compound  space group  functional  electronic band gap at the r2SCAN level without SOC [eV]
Pb2Bi2O7  Cm  r2SCAN meta-GGA  1.15
C18H32N4O4  P-1  r2SCAN meta-GGA  4.88